Computed values

rev-vdW-DF2 gives iron(II) chloride [C2/m] (remark: not the ground state) a unit cell volume (6 atoms) of 123.9 Å³ and a volume per atom of 20.65 Å³.
DFT-LDA predicts that Al4Pt5Mg [P4/mmm] has a volume of the unit cell of 142.9 Å³ and a number of formula units Z of 1.
HSE predicts that RhReZr2 [P4/mmm] has a unit cell volume of 70.29 Å³ and a number of formula units Z of 1.
PBE+D3(BJ) predicts that trigonal elemental selenium has a cell volume V of 73.20 Å³ and a number of atoms in the cell of 3.
r²SCAN predicts that ZnGa4Se5 [P-3m1] has a cell volume (20 atoms) of 509.2 Å³.
GGA-PBEsol gives chalcopyrite silver aluminum disulfide a cell volume V (Z = 4) of 330.8 Å³ and a volume per atom of 20.67 Å³.
GGA-PBEsol predicts that Nb2TaC3 [P-3m1] has a cell volume (6 atoms) of 65.95 Å³.
r²SCAN gives NiCaGeH [P4/nmm] a unit cell volume of 122.4 Å³, a number of atoms in the cell of 8 and a volume per atom of 15.30 Å³.
PET-OMat-S (machine-learned potential) gives Zn2HgMg2Se5 [R3m] a unit cell volume (hexagonal axes) of 790.3 Å³ and a number of formula units Z of 3.
GFN1-xTB (tight binding) predicts that zinc-blende aluminium arsenide [F-43m] has a unit cell volume (Z = 4) of 173.7 Å³.
r²SCAN gives UPa2LiO8 [F222] a unit cell volume (Z = 4) of 602.9 Å³ and a volume per atom of 12.56 Å³.
r2SCAN+U predicts that PuLaCl6 [P-6] has a cell volume V (Z = 1) of 210.5 Å³ and a volume per atom of 26.31 Å³.
PET-OMat-S (machine-learned potential) predicts that Zn4MgS4Se [R3m] has a cell volume (hexagonal axes) of 643.4 Å³, a number of formula units Z of 3 and a volume per atom of 21.45 Å³.
GGA-PBEsol gives MnCo2Zn3 [Cmmm] a unit cell volume (Z = 2) of 143.8 Å³.
rev-vdW-DF2 gives ordered Sn0.25Ge0.75Te [Cmc21] a unit cell volume (32 atoms) of 931.6 Å³.
r2SCAN+U gives Cu3CaO4 [Pm-3n] a unit cell volume (Z = 2) of 171.5 Å³.
r²SCAN predicts that PbSi5N8 [R-3m] has a unit-cell volume (hexagonal axes) of 394.0 Å³ and a number of formula units Z of 3.
PET-OMat-S (machine-learned potential) predicts that ZnPd3O6 [Cmmm] has a volume of the unit cell of 226.6 Å³ and a number of atoms in the cell of 20.
r2SCAN+D3(BJ) predicts that CdAt2 [P-3m1] has a unit cell volume of 116.7 Å³ and a number of formula units Z of 1.
HSE predicts that Y8Si5C [I-4] has a conventional cell volume of 649.6 Å³ and a number of atoms in the cell of 28.
GGA-PBEsol gives cubic perovskite BaRuO3 [Pm-3m] a conventional cell volume of 62.62 Å³, a number of atoms in the cell of 5 and a volume per atom of 12.52 Å³.
r2SCAN+rVV10 gives AmZnFrSe3 [Cmcm] a volume of the conventional unit cell (24 atoms) of 754.1 Å³.
GGA-PBEsol gives KCsO [C2/m] a volume of the unit cell (Z = 4) of 371.8 Å³.
Stillinger-Weber (force field) predicts that Zn5HgTe6 [P3m1] has a unit-cell volume of 350.5 Å³ and a number of atoms in the cell of 12.
r²SCAN gives Cr2CoNaO8 [C2/m] a unit-cell volume of 297.8 Å³ and a number of atoms in the cell of 24.
GAM predicts that Ba2CuO2ClBr [I4mm] has a volume of the conventional unit cell (Z = 2) of 318.4 Å³.
r2SCAN+rVV10 gives PuRbGeS4 [P-1] a unit-cell volume (Z = 2) of 370.9 Å³.
GGA-PBEsol gives Co2NiFe [I4/mmm] a cell volume V of 84.63 Å³ and a number of atoms in the cell of 8.
PET-OMat-S (machine-learned potential) predicts that PtRuMn2P2 [Pmn21] has a unit cell volume of 163.0 Å³ and a number of atoms in the cell of 12.
GGA-PBEsol gives Zr2Ti2CN3 [R-3m] a unit cell volume (hexagonal axes, Z = 3) of 258.9 Å³.
GGA-PBEsol predicts that Ga4Ti5 [P63/mcm] has a unit-cell volume of 279.7 Å³ and a number of formula units Z of 2.
PET-MAD-S 1.6 (machine-learned potential) gives zinc silicon nitride [P3m1] a conventional cell volume (4 atoms) of 41.73 Å³.